Simulation summary

Within HSE, monoclinic Zn2SnSe2S2 (P2) is found to have a conventional cell volume (7 atoms) of 169.4 Å³.